First-principles data

Calculations on the Co-Pd-Cu compound Co₂PdCu₂ (C2/m, monoclinic) with EAM (force field) yield a bulk modulus B0 of 135 GPa. With GGA-PBEsol, we obtain for Hf2AlC MAX phase (P63/mmc) a bulk modulus B0 of 144 GPa. With r²SCAN, we obtain for the Mn-Fe-Ga compound Mn₄FeGa (C2/m, monoclinic) a bulk modulus B0 of 99 GPa. With MACE-MPA-0 (machine-learned potential), we obtain for Al₅As₂Sb₃ (R3̄m, rhombohedral) a bulk modulus B0 of 61 GPa. With r²SCAN, we obtain for the Hf-Ti-In compound Hf₃Ti₂In (Cmmm, orthorhombic) a bulk modulus B0 of 104 GPa. With MACE-MPA-0 (machine-learned potential), we obtain for the Co-Ni compound Co₈Ni (I4/mmm, tetragonal) a bulk modulus B0 of 211 GPa. With r2SCAN+U, we obtain for BaMo₄(PO₄)₆ (P1, triclinic) a bulk modulus B0 of 61 GPa. Calculations on Cs₂TaOCl₅ (I4mm, tetragonal) with GGA-PBEsol yield a bulk modulus B0 of 11 GPa. Calculations on barium zinc chromium fluoride (BaZnCrF₇) (P2₁/c, monoclinic) with r2SCAN+U yield a bulk modulus B0 of 67 GPa. With r²SCAN, we obtain for the Ta-Nb-Ir compound TaNbIr₆ (P4/mmm, tetragonal) a bulk modulus B0 of 346 GPa. Calculations on Sr2Rh3Sn (R-3m) with r²SCAN yield a bulk modulus B0 of 100 GPa. With r²SCAN, we obtain for palladium sulfide (Pd₃S₈) (R3̄, rhombohedral) a bulk modulus B0 of 76 GPa.